Calculated properties

formula, symmetry, method, lifetime of electrons at 2 eV by G0W0 from PBEsol [fs], inelastic mean free path of electrons at 2 eV by G0W0 from PBEsol [nm], inelastic mean free path of electrons at 5 eV by G0W0 from PBEsol [nm], lifetime of holes at 2 eV by G0W0 from PBEsol [fs], inelastic mean free path of holes at 2 eV by G0W0 from PBEsol [nm], ratio of majority to minority electrons' paths at 2 eV by G0W0 from PBEsol
Fe2NiB, Pnma, G0W0 from PBEsol, 2.8, 0.8, 0.5, 2.6, 0.2, 7.97